DFT results

At the r²SCAN+rVV10 level, CsCu3Te2 (space group P-3m1) shows a net magnetisation per formula unit of 0.00 μ_B.
At the DFT (PBE) level, Zr₂MoRu (space group Fm-3m) shows a net magnetisation per formula unit of 0.00 μ_B.
At the HSE06+D3 level, α-cobalt iodide (remark: D3 may have made this false; in its own antiferromagnetic order) shows a net magnetisation per formula unit of 0.00 μ_B.
According to DFT (PBEsol), Ni₃Co₄Ga (space group P4/mmm) (remark: another spin order may be lower) has a net magnetisation per formula unit of 7.62 μ_B.
According to revPBE, PtCoCu₄Ni₂ (space group P4/mmm) (remark: another spin order may be lower) has a net magnetisation per formula unit of 2.62 μ_B.
At the HSE06 hybrid DFT level, Ag2MnGaSe4 (space group C2) (remark: another spin order may be lower) shows a net magnetisation per formula unit of 4.0 μ_B.
At the r²SCAN+rVV10 level, Cs₂TlSb₃O₆ (space group C2) shows a net magnetisation per formula unit of 0.00 μ_B.
According to vdW-DF-cx, Ge₅Te₄I₂ (space group Cm) has a net magnetisation per formula unit of 0.00 μ_B.
According to r2SCAN meta-GGA, Mg₄BeSi₁₀O₂₅ (space group Cmme) has a net magnetisation per formula unit of 0.00 μ_B.
According to r2SCAN meta-GGA, Th₃Sb (space group I-4) has a net magnetisation per formula unit of 0.00 μ_B.
At the r2SCAN meta-GGA level, ScNiGa₅ (space group P4/mmm) shows a net magnetisation per formula unit of 0.00 μ_B.
At the r2SCAN meta-GGA level, Ba6Ag5Te9 (space group Cm) shows a net magnetisation per formula unit of 0.00 μ_B.
At the r2SCAN meta-GGA level, GdFe2Ge2 (space group I4/mmm) shows a net magnetisation per formula unit of 12.02 μ_B.
According to HSE06 hybrid DFT, MgMoO₄ (magnesium molybdate) (space group P-1) has a net magnetisation per formula unit of 0.00 μ_B.
According to r²SCAN+rVV10, Sr2ZnBeF8 (space group I-4) has a net magnetisation per formula unit of 0.00 μ_B.
At the r2SCAN meta-GGA level, Cu₂(SO₄)₃ (space group R-3) shows a net magnetisation per formula unit of 4.00 μ_B.
At the DFT (PBE) level, Na3FeO4 (space group P21) shows a net magnetisation per formula unit of 3.00 μ_B.
At the HISS level, ZrFe4Ge2 (space group P42/mnm) (remark: another spin order may be lower) shows a net magnetisation per formula unit of 11.45 μ_B.
At the r2SCAN meta-GGA level, NaLiMn₃S₄ (space group Fmm2) (remark: the magnetic order is undecided) shows a net magnetisation per formula unit of 0.00 μ_B.
According to r²SCAN+U, Zn₃MnFe₈O₁₆ (space group R3m) has a net magnetisation per formula unit of 0.00 μ_B.
According to r²SCAN+rVV10, Au₂S₃ (auric sulfide) (space group Fdd2) has a net magnetisation per formula unit of 0.00 μ_B.
At the DFT (PBEsol) level, PtNi₃ (space group I4/mmm) shows a net magnetisation per formula unit of 2.45 μ_B.
According to r2SCAN meta-GGA, Gd2Co2B3C (space group P1) (remark: another spin order may be lower) has a net magnetisation per formula unit of 14.67 μ_B.
According to r2SCAN meta-GGA, Ca₂ScNbO₆ (space group P2₁/c) has a net magnetisation per formula unit of 0.00 μ_B.